| formula | symmetry | functional | result |
|---|---|---|---|
| ordered Mg₀.₂₅Zn₀.₅Hg₀.₂₅Te | I4̄ | PET-MAD-S 1.6+D3(BJ) (machine-learned potential) | unit cell volume 492.3 Å³; number of atoms in the cell 16 |
| Sr₂ZnHg₂Al | P6̄m2 | AM05 | unit cell volume (6 atoms) 153.9 Å³ |